Simulation summary

Compound, Symmetry, Functional, Remark, Result
KBaBi2MnFe3O10, "Pmm2, no. 25", r2SCAN meta-GGA, -, cell volume V 238.3 Å³; number of formula units Z 1
TaNbMo2C3, "R3m, no. 160", DFT (PBEsol), -, "cell volume V (hexagonal axes, Z = 3) 244.0 Å³"
La3Ag4In4, Immm, r2SCAN meta-GGA, -, cell volume V 556.6 Å³; number of atoms in the cell 22; volume per atom 25.30 Å³
Y2LuScO6, P21/c, SevenNet-l3i5+D3(BJ) (machine-learned potential), -, cell volume V (Z = 2) 257.2 Å³
Sn2Ge2Se3Te, "P4/mmm, no. 123", WC, -, cell volume V 201.7 Å³; number of formula units Z 1; volume per atom 25.21 Å³
HfTiSe2Te2, P3m1, rev-vdW-DF2, -, cell volume V 309.1 Å³; number of atoms in the cell 12
Ti2Ta3B6, "Cmmm, no. 65", r2SCAN meta-GGA, -, cell volume V 227.5 Å³; number of atoms in the cell 22
Li2PbCuF8, "Cmmm, no. 65", r2SCAN+U, -, cell volume V 282.7 Å³; number of formula units Z 2
ZnSiF6, "R-3, no. 148", r2SCAN meta-GGA, -, "cell volume V (hexagonal axes, Z = 3) 265.0 Å³"
In2Ga3P3Sb2, "R3m, no. 160", r2SCAN meta-GGA, -, cell volume V (hexagonal axes) 774.8 Å³; number of formula units Z 3
Rb3Sc2AlSb3H3, R3, DFT (PBEsol), -, cell volume V (hexagonal axes) 1040 Å³; number of formula units Z 3
Ca3Ga4Sn2, "C2/m, no. 12", r2SCAN meta-GGA, -, cell volume V 449.9 Å³; number of formula units Z 2
TiVO4, "I-4m2, no. 119", DFT (PBE), -, cell volume V (Z = 2) 136.2 Å³
Al4P2AsSb, "I-42m, no. 121", GFN1-xTB (tight binding), -, cell volume V 354.5 Å³; number of formula units Z 2
Heusler Ni2CuSn, -, HSE06 hybrid DFT, -, cell volume V (Z = 4) 208.0 Å³
Mn4GaC, I422, HISS, not the ground state; doubtful, cell volume V 121.2 Å³; number of formula units Z 2
Mg2SrBr6, "P-62m, no. 189", AM05, -, cell volume V 241.2 Å³; number of atoms in the cell 9
HfLi, "P4/nmm, no. 129", r2SCAN meta-GGA, -, cell volume V (4 atoms) 84.95 Å³
HfTaSi, "Pnma, no. 62", SG4, -, cell volume V (12 atoms) 206.8 Å³; volume per atom 17.24 Å³
RuAgP, F-43m, r2SCAN meta-GGA, -, cell volume V (12 atoms) 184.9 Å³
CuTaWO7, Cc, r2SCAN+rVV10, -, cell volume V (Z = 4) 442.0 Å³; volume per atom 11.05 Å³
Co2RhS4, "Imma, no. 74", r2SCAN meta-GGA, -, cell volume V 448.8 Å³; number of formula units Z 4
spinel MgMn2O4, "I41/amd, no. 141", r2SCAN meta-GGA, -, cell volume V 303.8 Å³; number of formula units Z 4
AgAlSb4O12, P2/m, SevenNet-l3i5 (machine-learned potential), -, cell volume V 222.4 Å³; number of atoms in the cell 18; volume per atom 12.35 Å³